Calculated properties

Formula, Symmetry, Theory, Remark, Result
SnC, P63/mmc, LDA, -, conventional cell volume (4 atoms) 90.77 Å³
15R-ZnS, -, SevenNet-0 (machine-learned potential), -, "conventional cell volume (hexagonal axes, 30 atoms) 607.6 Å³"
L12 NbIr₃, -, HSE06, -, cell volume (Z = 1) 58.43 Å³
ordered W₀.₅Mo₀.₅Si₂, Cmmm, LDA, -, volume of the conventional unit cell 158.3 Å³; number of atoms in the cell 12
Zn₂AsI, P3m1, MACE-MPA-0+D3(BJ) (machine-learned potential), -, unit cell volume (4 atoms) 110.8 Å³
In₃BiTe₄, I4/mmm, PBEsol, -, unit cell volume 488.7 Å³; number of formula units Z 2
Sr₂CeCu₂S₅, C2/m, r2SCAN, -, cell volume V (Z = 2) 437.6 Å³
zinc-blende AlP, F4̄3m, r²SCAN+D3(BJ), -, unit cell volume 161.9 Å³; number of formula units Z 4
In₂TeSe, P4/mmm, PET-MAD-S 1.6 (machine-learned potential), -, unit cell volume 110.7 Å³; number of formula units Z 1; volume per atom 27.69 Å³
Mg3BN3, P63cm, r2SCAN, -, cell volume V 519.5 Å³; number of atoms in the cell 42; volume per atom 12.37 Å³
Gd5Mn2O12, C2/m, PBE, -, volume of the unit cell 504.6 Å³; number of atoms in the cell 38
corundum-type In₂O₃, R3̄c, RPBE, -, unit cell volume (hexagonal axes) 416.3 Å³; number of formula units Z 6
MnNiAlSn, F4̄3m, AM05, -, unit cell volume 238.7 Å³; number of atoms in the cell 16; volume per atom 14.92 Å³
Y₂CoAl, P4/mmm, r2SCAN, -, cell volume V 87.12 Å³; number of atoms in the cell 4; volume per atom 21.78 Å³
Bi₂SbTe₂, C2/m, r²SCAN+D4, -, cell volume V (20 atoms) 685.0 Å³; volume per atom 34.25 Å³
Fe₂RuIn₃, P4/mmm, HSE06, doubtful, cell volume 103.1 Å³; number of atoms in the cell 6
RbXeF5, Cmcm, r2SCAN, -, unit cell volume (Z = 4) 546.6 Å³; volume per atom 19.52 Å³
Cs₂PbF₂I₄, I4/mmm, SevenNet-l3i5 (machine-learned potential), doubtful: it relaxed to a cell whose proportions differ from the given one's by over 8%, unit cell volume (18 atoms) 791.3 Å³; volume per atom 43.96 Å³
Si₂GeC₃, Cm, PBEsol, -, cell volume (Z = 4) 262.1 Å³
Hg₃ZnSeTe₃, Pm, r2SCAN, -, volume of the unit cell 257.3 Å³; number of formula units Z 1
CrVF₄, C2/m, r²SCAN+U, -, volume of the conventional unit cell 152.5 Å³; number of formula units Z 2
IrCo2PdSi8, P4/mmm, MACE-MPA-0 (machine-learned potential), -, unit-cell volume (12 atoms) 171.6 Å³
Sr3ZrTi2O9, P-3m1, LDA, -, volume of the conventional unit cell (Z = 1) 183.6 Å³
PtAgCu₂, Pmm2, PET-OMAD-S (machine-learned potential), -, unit-cell volume 54.70 Å³; number of formula units Z 1; volume per atom 13.68 Å³